Simulation summary

Formula  Space group  Method  Magnetocrystalline anisotropy constant [MJ/m³]  Magneto-crystalline anisotropy energy E_MCA [meV per magnetic atom]
MgMnSn4  I4/mcm  r2SCAN with spin–orbit coupling  0.98  0.85